Calculated properties

[HSE06 hybrid DFT] Ba2Ge3Si in P-6m2: volume of the unit cell (6 atoms) = 164.7 Å³
[r²SCAN+rVV10] wurtzite InN in #186: volume of the conventional unit cell = 61.84 Å³, number of atoms in the cell = 4, volume per atom = 15.46 Å³
[r²SCAN+rVV10] GeAsTe in #164: unit cell volume = 154.2 Å³, number of formula units Z = 2, volume per atom = 25.70 Å³
[r²SCAN0] TaNb2AsSb2 in Imm2: conventional cell volume (24 atoms) = 470.4 Å³, volume per atom = 19.60 Å³
[EAM (force field)] CoAl in P213: cell volume = 87.67 Å³, number of atoms in the cell = 8
[r²SCAN+rVV10] β-KSiH3: unit-cell volume = 308.8 Å³, number of formula units Z = 4
[DFT (PBEsol)] HfVO4 in #113: unit cell volume = 132.0 Å³, number of formula units Z = 2
[r2SCAN meta-GGA] CsCrH3 in #194: volume of the conventional unit cell (Z = 2) = 184.0 Å³
[DFT-LDA] Zn2SSe in P3m1: unit cell volume (4 atoms) = 82.28 Å³
[DFT (PBEsol)] ordered LiCoP0.25As0.75 in #38: unit-cell volume (24 atoms) = 323.6 Å³, volume per atom = 13.48 Å³
[r²SCAN+rVV10] PbCr2Sn3O8(PO4)4 in #1: cell volume (34 atoms) = 481.4 Å³
[r2SCAN meta-GGA] Li2LuScO4 in #11: cell volume V = 174.7 Å³, number of atoms in the cell = 16
[SevenNet-l3i5 (machine-learned potential)] Sn2Pb2S3Se in Cm: volume of the conventional unit cell (16 atoms) = 430.4 Å³
[DFT (PBEsol)] HfNb4VN6 in P3m1: cell volume (12 atoms) = 123.6 Å³
[DFT-LDA] CsRbIn2Br3F3 in #160: conventional cell volume (hexagonal axes) = 766.5 Å³, number of atoms in the cell = 30, volume per atom = 25.55 Å³
[MACE-MPA-0 (machine-learned potential)] AgAuIn3 in #10: volume of the conventional unit cell (10 atoms) = 238.5 Å³